{"compound": "zinc-blende InP", "space_group": "F-43m", "method": "GGA-PBE", "volume of the conventional unit cell [Å³]": 211.6, "number of atoms in the cell": 8}
{"compound": "ordered CdS₀.₂₅Se₀.₅Te₀.₂₅", "space_group": "R3m", "method": "r²SCAN", "unit cell volume (hexagonal axes) [Å³]": 708.0, "number of atoms in the cell": 24}